First-principles data

compound & symmetry & case & functional & remark & result \\
\hline
Rb$_{3}$Ag(SeO$_{4}$)$_{2}$ & P$\bar{3}$m1 & - & r2SCAN meta-GGA & - & distance to the convex hull 14 meV/atom; atomisation energy per atom 3.63 eV per atom; calculated density 4.41 g cm⁻³ \\
CrFeAs$_{4}$ (chromium iron arsenide) & P2/m & - & r2SCAN meta-GGA & - & plasma energy 1.44 eV; r.m.s. Fermi speed 1.76 ×10⁵ m/s; ρλ 54.4 ×10⁻¹⁶ Ω m²; lowest free-carrier plasma energy 0.81 eV; ω$_{p}$,max 1.90 eV; ρλ product along the best axis 34.5 ×10⁻¹⁶ Ω m² \\
rhombohedral RbHoS$_{2}$ (10$\bar{1}$4) grown on rhombohedral RbSmS$_{2}$ (10$\bar{1}$4) & - & - & r²SCAN+rVV10 & - & work of separation per unit area 1.04 J/m²; d$_{min}$ (film–substrate) 2.75 Å; dipole-induced potential shift at the interface 0.07 eV \\
La-Rh-In compound La$_{12}$Rh$_{6}$In & Im$\bar{3}$ & - & r2SCAN meta-GGA & - & mean Bader effective charge Q$_{B}$ of La 0.98 e; mean Bader effective charge Q$_{B}$ of Rh -1.58 e; mean Bader effective charge Q$_{B}$ of In -1.80 e \\
Bi$_{4}$Po$_{2}$O$_{9}$Br$_{2}$ & P4mm & - & r²SCAN+rVV10 & - & 2p-projected electron count per O site in the occupied bands 5.0; mean energy of the filled oxygen 2p states measured from the valence band edge -2.33 eV; 4p-projected electron count per Br site in the occupied bands 5.6; mean energy of the filled bromine 4p states measured from the valence band edge -1.39 eV \\
BaIr$_{2}$Si$_{2}$ (barium iridium silicide) & P2$_{1}$/c & (001) surface plane, terminated by a half-occupied layer of Ba, with Ir, Si, Ir, Si, Si, Ir, Si, Ir, 2 Ba and Ir beneath & r2SCAN meta-GGA & - & surface formation energy 1.29 J/m² \\
CaHoCuSe$_{2}$S & Cmcm & - & r²SCAN shifted to the HSE06 gap & 4f levels left out & calculated E$_{onset}$ − E$_{g}$ 0.76 eV; photon energy hν at the 10 per micron onset of direct absorption 3.55 eV; direct optical absorption coefficient α at λ = 589 nm 0.00 per μm; photovoltaic efficiency limit of a 0.5 μm film from direct optical transitions 8.8 % \\
Ta3NbC & C2/m & - & r2SCAN meta-GGA & - & avg. Bader vol. (Ta) 16.5 Å³; avg. Bader vol. (Nb) 17.8 Å³; avg. Bader vol. (C) 10.8 Å³ \\
BaHfZrOs3PtAl2 & Pmmn & - & DFT (PBEsol) & - & calculated density 11.85 g cm⁻³; E$_{hull}$ (compound itself excluded from the hull) 54 meV/atom; DOS at the Fermi level 0.34 per eV per atom \\
K$_{2}$CAs$_{2}$ & C2/m & - & r²SCAN+D3(BJ) & - & volume per atom 30.3 A^3/atom \\
Cs$_{2}$Cu$_{3}$ScF$_{12}$ (cesium copper scandium fluoride) & C2/m & - & r2SCAN meta-GGA & - & magnetic moment per atom 0.11 Bohr magnetons per atom \\
Pd4CuAu3 & I4/mmm & - & r2SCAN meta-GGA & - & interband ε$_{2}$ at 0.5 eV 40; interband ε$_{2}$ at 0.75 eV 31; interband ε$_{2}$ at 1 eV 27; interband ε$_{2}$ at 1.25 eV 25; interband ε$_{2}$ at 1.5 eV 21; interband ε$_{2}$ at 2 eV 15 \\